Simulation summary

When Co2SnTa4Se12 (C2/m) is calculated with r2SCAN+rVV10, the energy above hull is 25 meV/atom, the cohesive energy is 4.89 eV/atom, the states at Fermi level is 0.10 per eV per atom, the unenhanced Sommerfeld coefficient is 4.4 mJ/(mol K²), the density is 7.46 g/cm³ and the formation energy with spin-orbit coupling is -0.716 eV/atom.
When Zr₆Ru₅Pd (No. 71) is calculated with r2SCAN, the energy above hull is 39 meV/atom, the cohesive energy is 6.48 eV/atom, the states at Fermi level is 0.66 per eV per atom, the unenhanced Sommerfeld coefficient is 18.7 mJ/(mol K²) and the density is 9.16 g/cm³.
We ran r2SCAN on Y₂Rh₃Zn (No. 194) and found that its energy above hull is 21 meV/atom, its cohesive energy is 5.09 eV/atom, its states at Fermi level is 0.79 per eV per atom, its unenhanced Sommerfeld coefficient is 11.16 mJ/(mol K²) and its density is 8.65 g/cm³.
We ran r2SCAN on La2NiPt4Sn3 (P-4m2) and found that its energy above hull is 92 meV/atom, its cohesive energy is 5.33 eV/atom, its states at Fermi level is 0.71 per eV per atom, its unenhanced Sommerfeld coefficient is 16.7 mJ/(mol K²), its density is 11.33 g/cm³ and its formation energy with spin-orbit coupling is -0.809 eV/atom.
When CaLaPd₂Al₄ (No. 38) is calculated with r2SCAN, the energy above hull is 19 meV/atom, the cohesive energy is 4.31 eV/atom, the states at Fermi level is 0.56 per eV per atom, the unenhanced Sommerfeld coefficient is 10.64 mJ/(mol K²) and the density is 4.96 g/cm³.
When Nb₆ZnSn (No. 65) is calculated with r2SCAN, the energy above hull is 54 meV/atom, the cohesive energy is 5.52 eV/atom, the states at Fermi level is 0.63 per eV per atom, the unenhanced Sommerfeld coefficient is 11.92 mJ/(mol K²), the density is 8.63 g/cm³ and the formation energy with spin-orbit coupling is -0.107 eV/atom.
When MnRhPtGa (I-4m2) is calculated with r2SCAN, the energy above hull is 32 meV/atom, the cohesive energy is 5.01 eV/atom, the states at Fermi level is 0.16 per eV per atom, the unenhanced Sommerfeld coefficient is 1.52 mJ/(mol K²), the density is 12.41 g/cm³ and the formation energy with spin-orbit coupling is -0.700 eV/atom.
We ran r2SCAN on Mo₂Cr (No. 63) and found that its energy above hull is 143 meV/atom, its cohesive energy is 4.77 eV/atom, its states at Fermi level is 0.39 per eV per atom, its unenhanced Sommerfeld coefficient is 2.76 mJ/(mol K²) and its density is 9.32 g/cm³.
We ran r2SCAN on CrPt₈Zn₂ (No. 12) and found that its energy above hull is 51 meV/atom, its cohesive energy is 5.05 eV/atom, its states at Fermi level is 0.79 per eV per atom, its unenhanced Sommerfeld coefficient is 20.6 mJ/(mol K²), its density is 17.75 g/cm³ and its formation energy with spin-orbit coupling is -0.316 eV/atom.
When Hf₂ZrNiPd₃As₄ (No. 6) is calculated with r2SCAN, the energy above hull is 15 meV/atom, the cohesive energy is 5.11 eV/atom, the states at Fermi level is 0.12 per eV per atom, the unenhanced Sommerfeld coefficient is 3.1 mJ/(mol K²), the density is 9.70 g/cm³ and the formation energy with spin-orbit coupling is -0.851 eV/atom.
We ran r2SCAN on Cu₂Cr₃NbS₈ (No. 17) and found that its energy above hull is 2 meV/atom, its cohesive energy is 4.40 eV/atom, its states at Fermi level is 0.23 per eV per atom, its unenhanced Sommerfeld coefficient is 7.4 mJ/(mol K²) and its density is 4.28 g/cm³.
When Ca₃Mg₂Zn₉ (No. 71) is calculated with r2SCAN, the energy above hull is 6 meV/atom, the cohesive energy is 1.90 eV/atom, the states at Fermi level is 0.35 per eV per atom, the unenhanced Sommerfeld coefficient is 11.8 mJ/(mol K²) and the density is 4.68 g/cm³.
We ran r2SCAN on Mg5RhAu4 (P4/mmm) and found that its energy above hull is 6 meV/atom, its cohesive energy is 3.36 eV/atom, its states at Fermi level is 0.28 per eV per atom, its unenhanced Sommerfeld coefficient is 6.6 mJ/(mol K²), its density is 9.96 g/cm³ and its formation energy with spin-orbit coupling is -0.602 eV/atom.
When CaPtAg (No. 63) is calculated with r2SCAN, the energy above hull is 64 meV/atom, the cohesive energy is 4.16 eV/atom, the states at Fermi level is 0.30 per eV per atom, the unenhanced Sommerfeld coefficient is 2.10 mJ/(mol K²), the density is 9.15 g/cm³ and the formation energy with spin-orbit coupling is -0.581 eV/atom.
When La₄Cu₃Ag (No. 25) is calculated with r2SCAN, the energy above hull is 24 meV/atom, the cohesive energy is 3.95 eV/atom, the states at Fermi level is 0.76 per eV per atom, the unenhanced Sommerfeld coefficient is 14.40 mJ/(mol K²) and the density is 6.83 g/cm³.
We ran r2SCAN on MnCo₄ (No. 87) and found that its energy above hull is 106 meV/atom, its cohesive energy is 4.41 eV/atom, its states at Fermi level is 0.67 per eV per atom, its unenhanced Sommerfeld coefficient is 7.90 mJ/(mol K²) and its density is 8.43 g/cm³.